{"compound": "Ba9HfO27Sn8", "space_group": "R-3", "method": "r2SCAN, averaged at 300 K", "avg. m_h* [m_0]": 2.08}